First-principles data

MACE-MPA-0 (machine-learned potential) gives WTa4 (C2/m) an E_form of 0.0 eV per atom.
r2SCAN+rVV10 predicts that Cu(111) (Fm-3m) covered by Rh(110) (Fm-3m), lattice match 3 has an ideal work of separation (W_sep) of 3.74 J/m2, a shortest film–substrate distance of 2.42 Å and a contact potential of -0.402 eV.
SevenNet-0 (machine-learned potential) gives Ba9Ge4O (I4/m) (+0.5% [001] uniaxial strain) a volume of 37 Å³/atom.
vdW-DF predicts that BaPdZn3 (I4mm) (remark: doubtful: it includes the strain energy of another functional's geometry) has an E_form of -0.5 eV per atom.
r2SCAN gives Pd3Pt4 (Immm) a saturation magnetization of 0.29 T and a Fermi-level spin polarization of -31 %.
r2SCAN with HSE06 band edges gives a Ga-on-N antisite in ScGa7N8 (Cm) (Wyckoff site 2a, (x, y, z) = (0.69, 0, 0.0), atomic chemical potentials minimizing the defect formation energy) (remark: further charges may be stable) a formation energy E_f of the defect with charge -2 for a Fermi level at the top of the valence band of 10.58 eV.
r2SCAN + spin-orbit coupling predicts that conduction-band electrons in BaAgScSe2S (Cmcm) has a highest power factor normalised by the relaxation time at 300 K with a Seebeck coefficient of magnitude no less than 100 microvolts per K of 5.0 ×10¹⁰ W/(m K² s).
r2SCAN+rVV10 predicts that a-C69H13O7Si11 (2.649 g/cc) (remark: a learned potential made the glass) has a harmonic specific heat at 100 K of 0.148 J/(g K), a harmonic specific heat at 150 K of 0.298 J/(g K), a harmonic specific heat at 200 K of 0.457 J/(g K), a harmonic specific heat at 250 K of 0.613 J/(g K), a harmonic specific heat at 300 K of 0.760 J/(g K) and a harmonic specific heat at 400 K of 1.01 J/(g K).